{"compound": "pyrochlore Cd₂Ru₂O₇", "method": "r²SCAN", "conventional cell volume [Å³]": 1041, "number of formula units Z": 8}
{"compound": "cubic MgCd₃Se₄", "space_group": "P-43m, cubic", "method": "HSE06", "conventional cell volume [Å³]": 226.1, "number of atoms in the cell": 8}
{"compound": "Sr2IrNbO6", "space_group": "C2/m", "method": "r²SCAN", "conventional cell volume (20 atoms) [Å³]": 252.2}
{"compound": "cubic LaScZn₂", "space_group": "Fm-3m, cubic", "method": "r²SCAN", "conventional cell volume [Å³]": 364.2, "number of atoms in the cell": 16}
{"compound": "cubic FeRhPtZn", "space_group": "F-43m, cubic", "method": "r²SCAN", "conventional cell volume [Å³]": 219.0, "number of atoms in the cell": 16}
{"compound": "cubic CsRbV₂N₄", "space_group": "F-43m, cubic", "method": "PBEsol", "conventional cell volume (32 atoms) [Å³]": 561.5}
{"compound": "monoclinic Bi₂Sb₂S₃Te₃", "space_group": "C2/m, monoclinic", "method": "PBE+D3(BJ)", "conventional cell volume [Å³]": 578.6, "number of formula units Z": 2}
{"compound": "orthorhombic TlMnScTe₃", "space_group": "Cmcm, orthorhombic", "method": "r²SCAN+rVV10", "conventional cell volume (24 atoms) [Å³]": 712.8}
{"compound": "hexagonal LaZnSn", "space_group": "P6₃mc, hexagonal", "method": "r²SCAN", "conventional cell volume [Å³]": 158.6, "number of formula units Z": 2}
{"compound": "Li14Pt5B10C10", "space_group": "R-3m", "method": "r²SCAN+D4", "conventional cell volume (hexagonal axes) [Å³]": 1065, "number of atoms in the cell": 117, "volume per atom [Å³]": 9.100}
{"compound": "tetragonal AuBiO₂", "space_group": "P4mm, tetragonal", "method": "optB88-vdW", "conventional cell volume (4 atoms) [Å³]": 63.76, "volume per atom [Å³]": 15.94}
{"compound": "Ti2NbMn3", "space_group": "P4/mmm", "method": "SCAN", "conventional cell volume [Å³]": 79.98, "number of atoms in the cell": 6}
{"compound": "Hf3Zr4GeO16", "space_group": "P-4", "method": "HSE06", "conventional cell volume (Z = 1) [Å³]": 262.3, "volume per atom [Å³]": 10.93}
{"compound": "In2AlSb2As", "space_group": "P3m1", "method": "PET-MAD-S 1.6 (machine-learned potential)", "conventional cell volume [Å³]": 184.8, "number of atoms in the cell": 6, "volume per atom [Å³]": 30.80}
{"compound": "tetragonal germanium phosphide", "method": "PET-MAD-S 1.6 (machine-learned potential)", "conventional cell volume (Z = 2) [Å³]": 71.64}
{"compound": "BaGa2AsH2", "space_group": "Cm", "method": "r²SCAN", "conventional cell volume [Å³]": 497.0, "number of formula units Z": 4}